Computed values

- AgZn2GaS4 (#121): DFT (r2SCAN) main Raman peak position 347 cm⁻¹, percentage contribution of the strongest mode to the total integrated Raman intensity 32, Raman efficiency dS/dΩ of the most intense line 440 ×10⁻⁹ per cm per sr, Raman efficiency (total) 1400 ×10⁻⁹ per cm per sr, isotropic average of the electronic dielectric tensor 5.85